At the PBEsol+DMFT level, Co2AlRu3Cu2 in I4mm shows an electronic heat capacity coefficient of 46.360 mJ/(mol K²). According to DFT (r2SCAN), Zr4Rh5Ir in C2/m has a distance to the convex hull of 18 meV atom⁻¹, an E_coh per atom of 6.58 eV/atom, a DOS at the Fermi level of 0.40 per eV per atom, a bare linear specific-heat coefficient γb of 9.4 mJ/(mol K²), a mass density of 10.64 g cm⁻³ and a ΔHf (incl. SOC) of -0.864 eV/atom. At the DFT (r2SCAN) level, Sr2AgAl4Si3 in P-4m2 shows a distance to the convex hull of 101 meV atom⁻¹, an E_coh per atom of 3.75 eV/atom, a DOS at the Fermi level of 0.31 per eV per atom, a bare linear specific-heat coefficient γb of 7.4 mJ/(mol K²) and a mass density of 3.80 g cm⁻³. At the DFT (r2SCAN) level, Pd14AgAu in Amm2 shows a distance to the convex hull of 23 meV atom⁻¹, an E_coh per atom of 3.98 eV/atom, a DOS at the Fermi level of 1.13 per eV per atom, a bare linear specific-heat coefficient γb of 42.7 mJ/(mol K²), a mass density of 12.2 g cm⁻³ and a ΔHf (incl. SOC) of -0.005 eV/atom.